First-principles data

| formula | symmetry | functional | result |
|---|---|---|---|
| tetragonal AgTaF6 | P4_2/mcm | mBEEF | unit cell volume (Z = 2) 246.4 Å³ |
| trigonal RbPbIrH6 | P3m1 | DFT (PBEsol) | unit cell volume 125.1 Å³; number of formula units Z 1 |
| tetragonal BaPd5Sb4 | I-4 | DFT (r2SCAN) | unit cell volume (20 atoms) 481.8 Å³ |
| monoclinic La2BrCl2 | C2/m | HSEsol | unit cell volume (20 atoms) 622.6 Å³; volume per atom 31.13 Å³ |
| monoclinic LiAg2VS3Se | Cm | DFT-LDA | unit cell volume (Z = 2) 386.1 Å³ |
| cubic Nb3Rh | Fm-3m | hybrid DFT (HSE06) | unit cell volume 263.7 Å³; number of formula units Z 4 |
| rhombohedral CoAl | R-3m | DFT (PBE) | unit cell volume (hexagonal axes, 6 atoms) 69.51 Å³ |
| cubic TiPdZn2 | Fm-3m | DFT (PBEsol) | unit cell volume (Z = 4) 224.6 Å³ |
| orthorhombic Nb3Fe3Ni3InGa2 | Imm2 | DFT (PBEsol) | unit cell volume (Z = 2) 320.7 Å³; volume per atom 13.36 Å³ |
| Pb3SnSiS7 | P63 | r2SCAN+rVV10 | unit cell volume (Z = 2) 581.8 Å³ |
| La3Y2Si5 | Cmcm | DFT (r2SCAN) | unit cell volume (Z = 8) 1949 Å³; volume per atom 24.36 Å³ |
| orthorhombic RbNbO3 | Imma | DFT (r2SCAN) | unit cell volume (Z = 4) 670.4 Å³ |
| trigonal Sr3OTe2 | P-3m1 | DFT (PBEsol) | unit cell volume 171.2 Å³; number of atoms in the cell 6 |
| trigonal Ac2O3 | P-3m1 | SOGGA11 | unit cell volume 89.49 Å³; number of atoms in the cell 5; volume per atom 17.90 Å³ |
| tetragonal SrRuO2S | P4/mmm | DFT (PBEsol) | unit cell volume (5 atoms) 75.20 Å³ |
| tetragonal Cu2NiO3 | P4_2/mmc | DFT (PBE) | unit cell volume (Z = 2) 130.6 Å³ |